KSH (space group P2_1/m, #11) by DFT (r2SCAN) → density 1.73 g/cm³, energy above competing phases -170 meV/atom, cohesive energy 2.96 eV/atom; vs experiment: KSH (trigonal, R-3m): density = 1.7 g/cm³